DFT results

According to r2SCAN+rVV10, O$_5$PtSn$_3$ in Pc has a theoretical density of 8.40 g/cm^3, an E$_{coh}$ per atom of 4.91 eV per atom and an electronic density of states at the Fermi level N(E$_F$) of 0.118 per eV per atom.
According to r2SCAN+U, In3VO6 in R3 has a theoretical density of 6.76 g/cm^3 and a formation energy with respect to competing phases of 44 meV atom⁻¹.
At the r2SCAN+rVV10 level, Cu$_3$TaTe$_4$ in P$\bar{4}$3m shows a theoretical density of 7.13 g/cm^3, a formation energy with respect to competing phases of -70 meV atom⁻¹ and an E$_{coh}$ per atom of 4.14 eV per atom.
According to r2SCAN+rVV10, amorphous Ge40Sb26Se20Te14 (remark: a learned potential made the glass) has a mass per unit volume of 5.40 g/cm^3.
As measured, MoSe2 (P63/mmc) has a density of 6.9 g/cm³. According to r²SCAN, MoSe$_2$ in P4$_2$/mnm has a theoretical density of 6.543 g/cm^3, an average nearest-neighbour interatomic distance of 2.503 angstrom, a lattice parameter along the a axis of 6.161 angstrom, a lattice parameter c of 3.395 angstrom and a Se-site bond length averaged over the 3 nearest neighbours of 2.510 angstrom.
Experiment gives AsSb (hexagonal, R-3m) a density of 6 g/cm³ (298 K). At the r2SCAN+rVV10 level, AsSb in C2/m shows a theoretical density of 5.97 g/cm^3, a formation energy with respect to competing phases of 27 meV atom⁻¹, an E$_{coh}$ per atom of 2.90 eV per atom and an electronic density of states at the Fermi level N(E$_F$) of 0.05 per eV per atom.
According to HSE, HgCdZn2TeSe3 in Pm has a theoretical density of 6.088 g/cm^3, an average nearest-neighbour interatomic distance of 2.565 angstrom, a lattice parameter along the a axis of 7.365 angstrom, a unit-cell parameter b of 4.259 angstrom, a lattice parameter c of 14.27 angstrom and a lattice angle β of the conventional cell of 99.99 deg.
At the r²SCAN level, CuGa$_2$MnPd$_4$ in P4/mmm shows a theoretical density of 10 g/cm^3.
According to r2SCAN+rVV10, CuLi$_2$NdOSSe in P4/nmm has a theoretical density of 5.03 g/cm^3 and a formation energy with respect to competing phases of 38 meV atom⁻¹.
According to r²SCAN, Fe$_2$ScSi$_2$ in I4/mmm has a theoretical density of 4.92 g/cm^3, an E$_{coh}$ per atom of 5.08 eV per atom and an electronic density of states at the Fermi level N(E$_F$) of 0.349 per eV per atom.
At the r²SCAN level, Cu$_3$GaY$_2$ in Fmmm shows a theoretical density of 6.41 g/cm^3.
At the r²SCAN level, LiMgN$_6$Ti$_3$V in C2 shows a theoretical density of 4.61 g/cm^3, a formation energy with respect to competing phases of 25 meV atom⁻¹, an E$_{coh}$ per atom of 5.76 eV per atom and an electronic density of states at the Fermi level N(E$_F$) of 0.18 per eV per atom.